{"compound": "Tl2ZnSiO4", "space_group": "R3, rhombohedral", "method": "r²SCAN", "total magnetic moment [μB/formula unit]": 0.00}
{"compound": "ZrRuCoGa", "space_group": "P4/nmm, tetragonal", "method": "OFR2", "total magnetic moment [μB/formula unit]": 0.20}